Calculated properties

At the mBEEF level, Hf2Ge (I4/mcm) shows a volume of the conventional unit cell (Z = 4) of 223.1 Å³ and a volume per atom of 18.59 Å³. According to PET-OMAD-S (machine-learned potential), tetragonal WO3 (P4/ncc) has a volume of the conventional unit cell of 218.8 Å³ and a number of formula units Z of 4. At the PET-OMat-S (machine-learned potential) level, NbCuRhAl (P4mm) shows a volume of the conventional unit cell of 57.86 Å³ and a number of formula units Z of 1. According to DFT (r2SCAN), K3IrH6 (Fm-3m) has a volume of the conventional unit cell (40 atoms) of 578.4 Å³. According to PET-OMat-S (machine-learned potential), Ir2PdNiGe4 (Pm) has a volume of the conventional unit cell (8 atoms) of 124.8 Å³. According to DFT (r2SCAN), M-YTaO4 (C2/c) has a volume of the conventional unit cell of 294.3 Å³ and a number of atoms in the cell of 24. At the DFT (LDA) level, ScAl2InO6 (Cm) shows a volume of the conventional unit cell of 215.4 Å³ and a number of formula units Z of 2. According to DFT (r2SCAN), face-centered cubic Li has a volume of the conventional unit cell of 84.07 Å³ and a number of atoms in the cell of 4. According to MACE-MPA-0 (machine-learned potential), TiZrCr (Imma) has a volume of the conventional unit cell (12 atoms) of 205.0 Å³. According to r2SCAN+rVV10, Tl2PbS2 (P-3m1) has a volume of the conventional unit cell of 143.5 Å³, a number of atoms in the cell of 5 and a volume per atom of 28.69 Å³. According to rev-vdW-DF2, GaTeCl7 (P3) has a volume of the conventional unit cell of 295.1 Å³, a number of formula units Z of 1 and a volume per atom of 32.79 Å³. At the hybrid DFT (HSE06) level, Fe6InGaB (P-6) shows a volume of the conventional unit cell (9 atoms) of 117.0 Å³ and a volume per atom of 13.00 Å³. According to DFT (LDA), HfAu2Zn (Fm-3m) has a volume of the conventional unit cell of 264.2 Å³, a number of atoms in the cell of 16 and a volume per atom of 16.51 Å³. According to DFT (LDA), CuAlCl2Br2 (Cm) has a volume of the conventional unit cell (Z = 2) of 264.0 Å³ and a volume per atom of 22.00 Å³. According to r2SCAN+SOC, Sc2HfZrTi4Sb4 (Amm2) has a volume of the conventional unit cell of 493.7 Å³ and a number of formula units Z of 2. According to CHGNet 0.3.0 (machine-learned potential), chalcopyrite ZnSnP2 (I-42d) has a volume of the conventional unit cell (16 atoms) of 371.4 Å³.